Calculated properties

PET-OMat-S (machine-learned potential) run on Ir4NiPd4 (Imm2) finished: cell volume V (18 atoms) = 259.4 Å³, volume per atom = 14.41 Å³
r²SCAN+rVV10 run on Y4Al3GaO12 (No. 2) finished: unit-cell volume (20 atoms) = 206.3 Å³
DFT (r2SCAN) run on MgCu2Ag (No. 148) finished: unit cell volume (hexagonal axes) = 2157 Å³, number of formula units Z = 36
DFT (r2SCAN) run on Mg3Cd2O5 (No. 11) finished: unit cell volume = 216.8 Å³, number of formula units Z = 2, volume per atom = 10.84 Å³
r²SCAN+rVV10 run on C15H13BrO5S (No. 2) finished: cell volume V = 709.8 Å³, number of formula units Z = 2
PET-OMat-S (machine-learned potential) run on CrMn2GaN (No. 123) finished: cell volume V (Z = 2) = 109.9 Å³, volume per atom = 10.99 Å³
r²SCANh run on GaTi4SbO12 (P21212) finished: volume of the unit cell = 368.6 Å³, number of atoms in the cell = 36
PET-MAD-S 1.6 (machine-learned potential) run on AgAuGa2Se4 (No. 42) finished: unit cell volume (32 atoms) = 786.9 Å³, volume per atom = 24.59 Å³